DFT-HSE06 run on B2AsSb [R3m], +3% uniaxial strain along [1-100], other dimensions held finished: calculated electronic band gap = 1.15 eV
DFT (LDA) run on TeAsBr [P63mc, hexagonal] finished: C13 = 18.17 GPa, C33 = 41.81 GPa, C44 = 15.94 GPa, isotropic Poisson ratio (VRH) = 0.255
N12 run on KTlI2 [R-3m, rhombohedral] finished: bulk elastic modulus = 12 GPa
r2SCAN+rVV10 run on MnAuSe2 [Ibam, orthorhombic] finished: magnetic moment = 0.00 μB per atom